{"compound": "K2TeS2", "space_group": "Cmc2_1", "method": "DD-RSH-CAM with spin-orbit coupling", "theoretical minimum direct energy gap less the fundamental gap with the dielectric-dependent range-separated hybrid DD-RSH-CAM [eV]": 0.11}
{"compound": "Cs2SnTe4", "space_group": "Pnma", "method": "DD-RSH-CAM with spin-orbit coupling", "theoretical minimum direct energy gap less the fundamental gap with the dielectric-dependent range-separated hybrid DD-RSH-CAM [eV]": 0.06}